Calculated properties

Crystal & Symmetry & Functional & Remark & Result \\
\hline
vacancy-ordered double perovskite K2RuBr6 & - & PBEsol+SOC & another spin order may be lower & magnetic moment 1.96 μB per formula unit \\
Cu3Au-type PtNi3 & - & DFT-PBEsol & - & magnetic moment 2.38 μB per formula unit \\
Ga4 Si1 & P2/c & DFT (r2SCAN) & - & magnetic moment 0.00 μB/formula unit \\
F6 K1 Nb3 O5 & P6322 & r²SCANh & - & magnetic moment 0.00 μB per formula unit \\
Mg7 Mn5 O12 & P3m1 & PBE+U & other calculations of this phase find no net moment & net magnetic moment 4.99 μB per formula unit \\
Ga3 Ge2 O14 Sr3 Ta1 & P321 & DFT (r2SCAN) & - & total spin moment 0.00 μB/formula unit \\
La2 Sn1 Te1 & R-3m & DFT-PBE & - & magnetic moment per formula unit 0.00 μB \\
Fe3 Mn1 Ni2 & P4mm & DFT-PBEsol & another spin order may be lower & magnetic moment per formula unit 12.50 μB \\
HfZrI4 & P21/m & hybrid DFT (HSE06) & - & total spin moment 0.00 μB/formula unit \\
K2 S3 Ti1 & C2/c & r²SCAN+rVV10 & - & total magnetic moment per formula unit 0.00 μB \\
Cl5 Cu1 Li4 & P21/m & DFT (r2SCAN) & - & net magnetic moment 0.00 μB per formula unit \\
orthorhombic LiCuVO4 & - & DFT (LDA) & doubtful: the cell isn't fully relaxed & total magnetic moment 0.00 μB/formula unit \\